DFT results

DFT (r2SCAN) gives Zn2Zr4O [Fd-3m] a G of 60 GPa and a tensile modulus of 156 GPa.